Simulation summary

Crystal, Space group, Method, Remark, Result
Fe3Co3Pt2Ni2, P4mm, MACE-MPA-0 (machine-learned potential), -, unit cell volume (10 atoms) 123.6 Å³; volume per atom 12.36 Å³
KCsClI, P4/mmm, PET-MAD-S 1.6+D3(BJ) (machine-learned potential), -, cell volume 180.8 Å³; number of atoms in the cell 4
CaB2C2, I4/mcm, PET-OMAD-S (machine-learned potential), -, volume of the unit cell (Z = 4) 206.9 Å³
tetragonal SbGaO2S, "P4mm, no. 99", MACE-MPA-0 (machine-learned potential), -, conventional cell volume (Z = 1) 79.27 Å³
rhombohedral NaIBr2, "R-3m, no. 166", SevenNet-l3i5 (machine-learned potential), -, "volume of the unit cell (hexagonal axes, Z = 3) 454.9 Å³"
trigonal Mo2Ge, "P-31m, no. 162", LDA, doubtful: it relaxed to a cell whose proportions differ from the given one's by over 8%, conventional cell volume 160.7 Å³; number of atoms in the cell 9
orthorhombic Hg2CdTe2Se, "Cmc21, no. 36", r²SCAN, -, unit cell volume (Z = 4) 798.2 Å³
tetragonal SrSnP, "P4/nmm, no. 129", PET-OMAD-S (machine-learned potential), -, unit cell volume 166.3 Å³; number of atoms in the cell 6
tetragonal TaIr2Ga, "I4/mmm, no. 139", r²SCAN, -, volume of the unit cell (Z = 2) 119.9 Å³; volume per atom 14.98 Å³
Cu2CrSe4, I-42m, r2SCAN+rVV10, -, unit cell volume (Z = 2) 305.9 Å³
Cs5CoO2Te, P4/mmm, r2SCAN+rVV10, -, conventional cell volume (Z = 1) 331.7 Å³
tetragonal Hf3TiO8, "I-42m, no. 121", PBE, -, volume of the unit cell 265.2 Å³; number of formula units Z 2